r2SCAN predicts that LiVH4 (P4/mmm) has a volume of the unit cell of 41.34 Å³ and a number of formula units Z of 1.
PBEsol gives Ge1 O8 Si3 (P3) a volume of the unit cell of 194.7 Å³, a number of atoms in the cell of 12 and a volume per atom of 16.22 Å³.